DFT results

When VS2 (space group P-6m2) is calculated with DFT (LDA) (remark: doubtful), the unit cell volume (9 atoms) is 145.5 Å³.